{"formula": "PdAgZn5", "sg": "Imma", "xc": "r²SCAN", "convex hull distance ΔE_hull [meV per atom]": 58, "cohesive energy [eV/atom]": 2.23, "N(EF) [per eV per atom]": 0.28, "unrenormalised electronic heat capacity coefficient [mJ/(mol K²)]": 4.62, "crystal density [g/cm3]": 8.30}
{"formula": "Ca3LaZn4", "sg": "P4/mmm", "xc": "r²SCAN", "convex hull distance ΔE_hull [meV per atom]": 14, "cohesive energy [eV/atom]": 2.28, "N(EF) [per eV per atom]": 0.52, "unrenormalised electronic heat capacity coefficient [mJ/(mol K²)]": 9.68, "crystal density [g/cm3]": 4.33}
{"formula": "ScCd2Sn", "sg": "P4/mmm", "xc": "r²SCAN", "convex hull distance ΔE_hull [meV per atom]": 0.0, "cohesive energy [eV/atom]": 2.72, "N(EF) [per eV per atom]": 0.31, "unrenormalised electronic heat capacity coefficient [mJ/(mol K²)]": 2.96, "crystal density [g/cm3]": 7.42, "formation enthalpy with spin-orbit coupling [eV/atom]": -0.359}
{"formula": "NbW2Si6", "sg": "C222", "xc": "r²SCAN", "convex hull distance ΔE_hull [meV per atom]": 45, "cohesive energy [eV/atom]": 5.94, "N(EF) [per eV per atom]": 0.22, "unrenormalised electronic heat capacity coefficient [mJ/(mol K²)]": 4.59, "crystal density [g/cm3]": 8.47, "formation enthalpy with spin-orbit coupling [eV/atom]": -0.324}
{"formula": "Ca6In2O", "sg": "Fm-3m", "xc": "r²SCAN", "convex hull distance ΔE_hull [meV per atom]": 46, "cohesive energy [eV/atom]": 3.24, "N(EF) [per eV per atom]": 0.50, "unrenormalised electronic heat capacity coefficient [mJ/(mol K²)]": 10.53, "crystal density [g/cm3]": 3.28}
{"formula": "Fe6NiIr", "sg": "Cmmm", "xc": "r²SCAN", "convex hull distance ΔE_hull [meV per atom]": 21, "cohesive energy [eV/atom]": 5.07, "N(EF) [per eV per atom]": 0.51, "unrenormalised electronic heat capacity coefficient [mJ/(mol K²)]": 9.52, "crystal density [g/cm3]": 9.96, "formation enthalpy with spin-orbit coupling [eV/atom]": -0.095}
{"formula": "Pd2Zn13", "sg": "C2/m", "xc": "r²SCAN", "convex hull distance ΔE_hull [meV per atom]": 67, "cohesive energy [eV/atom]": 1.98, "N(EF) [per eV per atom]": 0.21, "unrenormalised electronic heat capacity coefficient [mJ/(mol K²)]": 7.3, "crystal density [g/cm3]": 8.23}
{"formula": "Sr2ZnAl", "sg": "R3m", "xc": "r2SCAN+rVV10", "convex hull distance ΔE_hull [meV per atom]": 18, "cohesive energy [eV/atom]": 2.53, "N(EF) [per eV per atom]": 0.83, "unrenormalised electronic heat capacity coefficient [mJ/(mol K²)]": 7.84, "crystal density [g/cm3]": 3.16}
{"formula": "Hf2CoPt", "sg": "Cmcm", "xc": "r²SCAN", "convex hull distance ΔE_hull [meV per atom]": 50, "cohesive energy [eV/atom]": 6.55, "N(EF) [per eV per atom]": 0.42, "unrenormalised electronic heat capacity coefficient [mJ/(mol K²)]": 3.96, "crystal density [g/cm3]": 14.51, "formation enthalpy with spin-orbit coupling [eV/atom]": -0.772}
{"formula": "Mg5Zn4Al4", "sg": "I4/m", "xc": "r²SCAN", "convex hull distance ΔE_hull [meV per atom]": 54, "cohesive energy [eV/atom]": 2.25, "N(EF) [per eV per atom]": 0.35, "unrenormalised electronic heat capacity coefficient [mJ/(mol K²)]": 10.7, "crystal density [g/cm3]": 3.47}
{"formula": "CuPdRh2O6", "sg": "Cmmm", "xc": "r²SCAN", "convex hull distance ΔE_hull [meV per atom]": 85, "cohesive energy [eV/atom]": 4.36, "N(EF) [per eV per atom]": 0.31, "unrenormalised electronic heat capacity coefficient [mJ/(mol K²)]": 7.4, "crystal density [g/cm3]": 7.16}
{"formula": "NbV4Mo3", "sg": "Pmmm", "xc": "r²SCAN", "convex hull distance ΔE_hull [meV per atom]": 42, "cohesive energy [eV/atom]": 5.33, "N(EF) [per eV per atom]": 1.02, "unrenormalised electronic heat capacity coefficient [mJ/(mol K²)]": 19.28, "crystal density [g/cm3]": 8.30}
{"formula": "Ba2MgGa4Sn3", "sg": "P-4m2", "xc": "r²SCAN", "convex hull distance ΔE_hull [meV per atom]": 77, "cohesive energy [eV/atom]": 3.12, "N(EF) [per eV per atom]": 0.34, "unrenormalised electronic heat capacity coefficient [mJ/(mol K²)]": 8.1, "crystal density [g/cm3]": 5.79, "formation enthalpy with spin-orbit coupling [eV/atom]": -0.427}
{"formula": "ordered W0.25Mo0.75", "sg": "Pm-3n", "xc": "r²SCAN", "convex hull distance ΔE_hull [meV per atom]": 105, "cohesive energy [eV/atom]": 6.11, "N(EF) [per eV per atom]": 0.45, "unrenormalised electronic heat capacity coefficient [mJ/(mol K²)]": 1.06, "crystal density [g/cm3]": 12.28, "formation enthalpy with spin-orbit coupling [eV/atom]": 0.103}
{"formula": "Cu6AlSn", "sg": "Pmm2", "xc": "r²SCAN", "convex hull distance ΔE_hull [meV per atom]": 35, "cohesive energy [eV/atom]": 3.85, "N(EF) [per eV per atom]": 0.28, "unrenormalised electronic heat capacity coefficient [mJ/(mol K²)]": 5.36, "crystal density [g/cm3]": 8.38, "formation enthalpy with spin-orbit coupling [eV/atom]": -0.067}
{"formula": "Sc2Rh5AlB2", "sg": "P4/mbm", "xc": "r²SCAN", "convex hull distance ΔE_hull [meV per atom]": 0.0, "cohesive energy [eV/atom]": 6.14, "N(EF) [per eV per atom]": 0.25, "unrenormalised electronic heat capacity coefficient [mJ/(mol K²)]": 5.9, "crystal density [g/cm3]": 8.29}
{"formula": "MgTiPd2", "sg": "Fm-3m", "xc": "r²SCAN", "convex hull distance ΔE_hull [meV per atom]": 28, "cohesive energy [eV/atom]": 4.26, "N(EF) [per eV per atom]": 0.75, "unrenormalised electronic heat capacity coefficient [mJ/(mol K²)]": 7.04, "crystal density [g/cm3]": 7.57}
{"formula": "Ru2HfGa", "sg": "P4/mmm", "xc": "r²SCAN", "convex hull distance ΔE_hull [meV per atom]": 16, "cohesive energy [eV/atom]": 6.09, "N(EF) [per eV per atom]": 0.46, "unrenormalised electronic heat capacity coefficient [mJ/(mol K²)]": 4.28, "crystal density [g/cm3]": 12.3, "formation enthalpy with spin-orbit coupling [eV/atom]": -0.648}
{"formula": "Hf3Rh4Ge2Si2", "sg": "Immm", "xc": "r²SCAN", "convex hull distance ΔE_hull [meV per atom]": 4, "cohesive energy [eV/atom]": 6.24, "N(EF) [per eV per atom]": 0.43, "unrenormalised electronic heat capacity coefficient [mJ/(mol K²)]": 11.1, "crystal density [g/cm3]": 11.02, "formation enthalpy with spin-orbit coupling [eV/atom]": -0.967}
{"formula": "TaNi2Te2Se", "sg": "P2_1/m", "xc": "r2SCAN+rVV10", "convex hull distance ΔE_hull [meV per atom]": 18, "cohesive energy [eV/atom]": 4.77, "N(EF) [per eV per atom]": 0.50, "unrenormalised electronic heat capacity coefficient [mJ/(mol K²)]": 7.02, "crystal density [g/cm3]": 8.10, "formation enthalpy with spin-orbit coupling [eV/atom]": -0.452}
{"formula": "La12GeSi6", "sg": "Im-3", "xc": "r²SCAN", "convex hull distance ΔE_hull [meV per atom]": 88, "cohesive energy [eV/atom]": 4.76, "N(EF) [per eV per atom]": 0.65, "unrenormalised electronic heat capacity coefficient [mJ/(mol K²)]": 28.9, "crystal density [g/cm3]": 5.56}
{"formula": "Mn4AuGaC2", "sg": "P-6m2", "xc": "r²SCAN", "convex hull distance ΔE_hull [meV per atom]": 72, "cohesive energy [eV/atom]": 4.44, "N(EF) [per eV per atom]": 0.14, "unrenormalised electronic heat capacity coefficient [mJ/(mol K²)]": 2.72, "crystal density [g/cm3]": 8.98, "formation enthalpy with spin-orbit coupling [eV/atom]": -0.148}
{"formula": "MoFe6Al5", "sg": "Immm", "xc": "r²SCAN", "convex hull distance ΔE_hull [meV per atom]": 116, "cohesive energy [eV/atom]": 4.44, "N(EF) [per eV per atom]": 0.56, "unrenormalised electronic heat capacity coefficient [mJ/(mol K²)]": 16.0, "crystal density [g/cm3]": 6.18}
{"formula": "PdPt3Cu2", "sg": "Fddd", "xc": "r²SCAN", "convex hull distance ΔE_hull [meV per atom]": 24, "cohesive energy [eV/atom]": 4.94, "N(EF) [per eV per atom]": 0.98, "unrenormalised electronic heat capacity coefficient [mJ/(mol K²)]": 13.86, "crystal density [g/cm3]": 16.03, "formation enthalpy with spin-orbit coupling [eV/atom]": -0.116}